DFT results

LaOCl (001)/GaGeTe (0001) by r²SCAN+rVV10 → interfacial work of separation 0.189 J/m2, shortest interatomic distance across the interface 3.59 angstrom, interface dipole (ID) 0.0646 eV
Ti3Al (0001)/LaB6 (111) by r²SCAN+rVV10 → interfacial work of separation 3.73 J/m2, shortest interatomic distance across the interface 2.34 angstrom, junction contact potential 0.39 eV
CaZrO3 (001)/Ba3V2O8 (01-12) by r²SCAN+rVV10 → interfacial work of separation 1.16 J/m2, shortest interatomic distance across the interface 2.40 angstrom, interface dipole (ID) 0.85 eV
SrNb2O6 (101)/WSe2 (0001) by r²SCAN+rVV10 → interfacial work of separation 0.290 J/m2, shortest interatomic distance across the interface 2.91 angstrom, interface dipole (ID) 0.345 eV
TlBiTe2 (10-14)/SnO2 (100) by r²SCAN+rVV10 → interfacial work of separation 0.775 J/m2, shortest interatomic distance across the interface 2.29 angstrom, interface dipole (ID) -1.76 eV
CoSn2 (110)/MoO3 (100) by r²SCAN+rVV10 (remark: this method failed a lab check: work of separation) → interfacial work of separation 0.66 J/m2
AlGaAs2 (100) [zincblende (110)]/SrAu2O4 (110) by r²SCAN+rVV10 → interfacial work of separation 3.15 J/m2, shortest interatomic distance across the interface 1.72 angstrom, interface dipole (ID) 0.65 eV
Fm-3m Pb(111) on P63/m Ba4Ta2O9(0001) by r²SCAN+rVV10 (remark: this method failed a lab check: work of separation) → interfacial work of separation 0.62 J/m2
Sb2Te3 (0001)/PbS (111) by r²SCAN+rVV10 → interfacial work of separation 0.32 J/m2, shortest interatomic distance across the interface 3.50 angstrom
SnS2 (0001)/cubic BN (110) by r²SCAN+rVV10 → interfacial work of separation 0.281 J/m2, shortest interatomic distance across the interface 3.33 angstrom, interface dipole (ID) 0.0469 eV
Pd(111) on NaTaO3(001) (orthorhombic perovskite structure) by r²SCAN+rVV10 (remark: this method failed a lab check: a work of adhesion's change between two substrates) → interfacial work of separation 1.00 J/m2, metal–substrate work of adhesion Wa (not exceeding 2σ_metal) 0.996 J/m2, equilibrium contact angle 118 degrees
SrTiN2 (001)/cubic CdSe (100) by r²SCAN+rVV10 → interfacial work of separation 0.86 J/m2, shortest interatomic distance across the interface 2.19 angstrom, interface dipole (ID) -1.93 eV